First-principles data

Q: What does DFT (PBEsol) give for B4 Ti1 Y1 (space group P6/mmm) (using the YZrB4 cell parameters)?
A: The ρph(300 K) in the ab plane is 9.158 uOhm cm, the phonon contribution to the c-axis resistivity at 300 K is 14.07 uOhm cm, the electron-phonon coupling strength λ is 0.280 and the electron mean free path at 300 K is 12.39 nm.